formula; space group; functional; result
NiIr2Ga3; P4/mmm, #123; r2SCAN meta-GGA; "number of electrons in occupied 4p states per Ga atom 2.2; mean energy of the filled gallium 4p states measured from the Fermi level -5.24 eV"
Y5RuIn4; P4/mmm, #123; r2SCAN meta-GGA; "number of electrons in occupied 4d states per Y atom 2.1; mean energy of the filled yttrium 4d states measured from the Fermi level -1.91 eV; number of electrons in occupied 4d states per Ru atom 7.5; mean energy of the filled ruthenium 4d states measured from the Fermi level -1.84 eV; number of electrons in occupied 5s states per In atom 1.2; mean energy of the filled indium 5s states measured from the Fermi level -5.80 eV"
MgIn6Bi2; C2/c; r2SCAN+rVV10; "number of electrons in occupied 6p states per Bi atom 3.4; mean energy of the filled bismuth 6p states measured from the Fermi level -2.68 eV"
C13H10ClNO2; P1; r2SCAN+rVV10; "number of electrons in occupied 2p states per C atom 2.7; DOS-weighted average of E − E_VBM over occupied C 2p states -5.35 eV; number of electrons in occupied 1s states per H atom 0.7; DOS-weighted average of E − E_VBM over occupied H 1s states -5.81 eV; number of electrons in occupied 2p states per O atom 4.6; DOS-weighted average of E − E_VBM over occupied O 2p states -3.54 eV"